Computed values

Task: estimate the HSE06@PBE result for cubic diamond (C).
Answer: calculated lowest direct band-gap energy E<sub>dir</sub> 6.903 eV
In the lab, it shows a smallest direct gap of 7.3 eV (diamond, Γ25'v to Γ15c).

Q: What does DFT (r2SCAN) give for L12 ZrIr3 in Pm-3m?
A: The volumetric mass density is 17.92 g/cm^3, the energy relative to competing phases is -129 meV per atom, the atomisation energy per atom is 7.57 eV atom⁻¹ and the density of states at the Fermi level is 0.63 per eV per atom.

Q: What does PBEsol, quasi-harmonic to first order give for CuSe in F-43m, #216?
A: The average linear thermal expansion coefficient at 300 K (PBEsol) is 4.7 ×10⁻⁶ K⁻¹, the average linear thermal expansion coefficient from 300 to 1000 K calculated with PBEsol is 5.6 ×10⁻⁶ K⁻¹ and the thermodynamic Gruneisen parameter γ<sub>th</sub> from PBEsol at T = 300 K is 0.56.

Task: estimate the DFT (PBE) result for an isolated sheet of ordered AlSe<sub>0.5</sub>S<sub>0.5</sub> (remark: doubtful).
Answer: m<sub>h</sub>* (harmonic average over directions) 2.998 m_e

Q: What does hybrid DFT (HSE06) give for Cd2SiO4 in Fddd?
A: The V/N is 13 A^3/atom.

Task: estimate the DFT (r2SCAN) result for RaSrCrSbO<sub>6</sub> in F-43m, #216.
Answer: volumetric mass density 7.45 g/cm^3 and atomisation energy per atom 5.09 eV atom⁻¹

Task: estimate the DFT (r2SCAN) result for a (0001) film of Ti (about 14 Å thick).
Answer: electronic density of states near the Fermi level (within about 0.2 eV) 1.364 states/eV per atom

Task: estimate the r²SCAN, for the best-conducting or the mean polarisation result for Mg<sub>2</sub>Cd in I4<sub>1</sub>/amd, #141.
Answer: lowest plasmon energy for the most conductive or the average polarisation 10.08 eV